{"compound": "Ta₄GaC₂P", "space_group": "P-6m2, no. 187", "method": "DFT-r2SCAN", "5d-projected local density of states at the Fermi level per eV per tantalum atom": 0.47, "4s-projected local density of states at the Fermi level per eV per gallium atom": 0.025, "4p-projected local density of states at the Fermi level per eV per gallium atom": 0.17, "2p-projected local density of states at the Fermi level per eV per carbon atom": 0.082, "3p-projected local density of states at the Fermi level per eV per phosphorus atom": 0.087}
{"compound": "Y₆P₂Te₃Se", "space_group": "C2/m, no. 12", "method": "r2SCAN+rVV10", "4d-projected local density of states at the Fermi level per eV per yttrium atom": 0.53, "3p-projected local density of states at the Fermi level per eV per phosphorus atom": 0.059, "5s-projected local density of states at the Fermi level per eV per tellurium atom": 0.005, "5p-projected local density of states at the Fermi level per eV per tellurium atom": 0.072, "4p-projected local density of states at the Fermi level per eV per selenium atom": 0.036}
{"compound": "lanthanum tin arsenide La₆SnAs₄", "space_group": "Cmcm, no. 63", "method": "r2SCAN+rVV10", "5d-projected local density of states at the Fermi level per eV per lanthanum atom": 0.46, "4f-projected local density of states at the Fermi level per eV per lanthanum atom": 0.038, "5s-projected local density of states at the Fermi level per eV per tin atom": 0.003, "5p-projected local density of states at the Fermi level per eV per tin atom": 0.22, "4s-projected local density of states at the Fermi level per eV per arsenic atom": 0.002, "4p-projected local density of states at the Fermi level per eV per arsenic atom": 0.047}
{"compound": "lanthanum silver bismuth oxide LaAgBiO", "space_group": "P4/nmm, no. 129", "method": "DFT-r2SCAN", "5d-projected local density of states at the Fermi level per eV per lanthanum atom": 0.086, "4f-projected local density of states at the Fermi level per eV per lanthanum atom": 0.028, "4d-projected local density of states at the Fermi level per eV per silver atom": 0.062, "6s-projected local density of states at the Fermi level per eV per bismuth atom": 0.016, "6p-projected local density of states at the Fermi level per eV per bismuth atom": 0.69, "2p-projected local density of states at the Fermi level per eV per oxygen atom": 0.016}